Simulation summary

Calculations on Cd2SeTe (P-4m2) with GGA-PBE yield a cell volume V of 132.1 Å³, a number of atoms in the cell of 4 and a volume per atom of 33.01 Å³.

With LAK, we obtain for orthorhombic Rb₂NaAgTiSe₄ (C222) a cell volume V of 579.4 Å³, a number of formula units Z of 2 and a volume per atom of 32.19 Å³.

With HSE, we obtain for NiSn (C2/m) a cell volume V (Z = 8) of 259.9 Å³.

Calculations on cubic TiPtCuGa (F4̄3m) with r²SCAN yield a cell volume V (Z = 4) of 228.5 Å³ and a volume per atom of 14.28 Å³.